Simulation summary

compound & space group & method & result \\
\hline
AlGe8 & No. 12 & DFT-r2SCAN & unit cell volume 817.2 Å³; number of atoms in the cell 36 \\
Al16Ir7Mg6 & No. 225 & DFT-r2SCAN & unit cell volume (Z = 4) 1842 Å³; volume per atom 15.88 Å³ \\
magnesium sulphide (MgS) & No. 160 & HSE06+D3 & unit cell volume (hexagonal axes) 654.9 Å³; number of formula units Z 15 \\
Ti2TaGe3 & P2/m & DFT-HSE06 & unit cell volume 95.49 Å³; number of atoms in the cell 6; volume per atom 15.91 Å³ \\
WZ gallium(III) arsenide & - & DFT-PBE & unit cell volume (Z = 2) 96.91 Å³ \\
AlAuCuZn & No. 216 & PET-OMat-S (machine-learned potential) & unit cell volume 235.7 Å³; number of formula units Z 4 \\
KSb & No. 14 & DFT-r2SCAN & unit cell volume (Z = 8) 617.3 Å³ \\
Al3CrO6 & No. 146 & r²SCAN+U & unit cell volume (hexagonal axes, Z = 3) 264.6 Å³ \\
O6Sc2SrTi & No. 164 & DFT (LDA) & unit cell volume (10 atoms) 124.3 Å³ \\
AgFNiO4S & No. 2 & r²SCAN+U & unit cell volume (Z = 2) 188.2 Å³; volume per atom 11.76 Å³ \\
neodymium iridate (Nd2Ir2O7) & No. 36 & DFT-r2SCAN & unit cell volume 563.2 Å³; number of atoms in the cell 44 \\
Cd4Te5Zn & No. 160 & DFT-HSE06 & unit cell volume (hexagonal axes) 1022 Å³; number of formula units Z 3 \\
Sr3STe2 & I4/mmm & DFT-r2SCAN & unit cell volume 414.5 Å³; number of atoms in the cell 12; volume per atom 34.54 Å³ \\
ScTe & Fm-3m & r²SCAN+rVV10 & unit cell volume 201.2 Å³; number of atoms in the cell 8 \\
gadolinium disulfide (GdS2) & No. 129 & DFT-PBE & unit cell volume (Z = 2) 121.9 Å³ \\
Al2Mg2S5 & No. 164 & r²SCAN+rVV10 & unit cell volume (Z = 1) 178.7 Å³ \\